Computed values

1. tetragonal Mg₄O₃S [No. 121], P = 12 GPa: r2SCAN lowest zone-center optical phonon frequency (negative if imaginary) 229.8 cm⁻¹, ε_∞ (isotropic average) 3.482, directionally averaged long-wavelength refractive index 1.866, birefringence Δn (n_e − n_o) 0.058
2. hexagonal Mg₃PtSi₃Ge₂ [No. 189]: PBEsol lowest zone-center optical phonon frequency (negative if imaginary) 48.34 cm⁻¹
3. tetragonal Ta₂Mo₂GeSi [No. 99]: PBEsol lowest zone-center optical phonon frequency (negative if imaginary) 86.79 cm⁻¹
4. rhombohedral HgCd₃S₂Se₂ [No. 160]: PBEsol lowest zone-center optical phonon frequency (negative if imaginary) 22.19 cm⁻¹
5. orthorhombic Ag₂CdGeSe₂Te₂ [No. 42]: SevenNet-0 (machine-learned potential) lowest zone-center optical phonon frequency (negative if imaginary) 15.65 cm⁻¹
6. tetragonal AgCu₂Br₄ [No. 82]: PBEsol lowest zone-center optical phonon frequency (negative if imaginary) 39.15 cm⁻¹
7. orthorhombic In₄AlPAs₄ [No. 44], P = 3 GPa: HSE06 lowest zone-center optical phonon frequency (negative if imaginary) 46.51 cm⁻¹
8. Cs2AgAuTiS4 [C222]: PBEsol lowest zone-center optical phonon frequency (negative if imaginary) 31.50 cm⁻¹, ε_∞ (isotropic average) 5.689, directionally averaged long-wavelength refractive index 2.385